First-principles data

tetragonal InAlN2 (No. 123) | DFT-PBEsol | unit cell volume: 42.90 Å³ | number of formula units Z: 1
rhombohedral NaRhSe2 (No. 160) | DFT-r2SCAN | unit cell volume (hexagonal axes, Z = 3): 267.9 Å³ | volume per atom: 22.32 Å³
tetragonal Ti5Sn2H8 (No. 123) | DFT-r2SCAN | unit cell volume: 150.8 Å³ | number of formula units Z: 1 | volume per atom: 10.05 Å³
tetragonal IrRu (No. 123) | PET-OMat-S (machine-learned potential) | volume of the unit cell: 28.25 Å³ | number of formula units Z: 1 | volume per atom: 14.13 Å³
double perovskite Cs2BiInBr6 | DFT-r2SCAN | unit cell volume (Z = 4): 1646 Å³
cubic Sr4Cd (No. 221) | DFT-r2SCAN | unit-cell volume: 268.5 Å³ | number of atoms in the cell: 5
Ge3SnS2Te2 (P4/mmm) | DFT-r2SCAN | unit cell volume (8 atoms): 199.7 Å³
tetragonal La4BiSb (No. 107) | PET-MAD-S 1.6 (machine-learned potential) | unit cell volume: 401.4 Å³ | number of atoms in the cell: 12 | volume per atom: 33.45 Å³
cubic Cs2CaZnBr6 (No. 225) | SCAN | unit-cell volume (Z = 4): 1320 Å³
AgIn5 (P4/mmm) | DFT-r2SCAN | unit cell volume: 145.7 Å³ | number of atoms in the cell: 6 | volume per atom: 24.28 Å³
trigonal Ba2SF2 (No. 164) | DFT-HSE06 | volume of the unit cell (5 atoms): 125.1 Å³
monoclinic Ta2Ti2CN3 (No. 8) | DFT-PBEsol | conventional cell volume (Z = 2): 188.5 Å³ | volume per atom: 11.78 Å³
hexagonal ScIn2Bi2As (No. 187) | PBE+D3(BJ) | volume of the conventional unit cell (6 atoms): 207.9 Å³ | volume per atom: 34.65 Å³
triclinic LiPHF5 (No. 1) | DFT-r2SCAN | cell volume V (Z = 1): 86.72 Å³
tetragonal YZn2Ga2 (No. 129) | DFT-PBEsol | unit-cell volume: 175.6 Å³ | number of formula units Z: 2
trigonal TaSiGe (No. 151) | HSE03 | unit cell volume: 136.8 Å³ | number of atoms in the cell: 9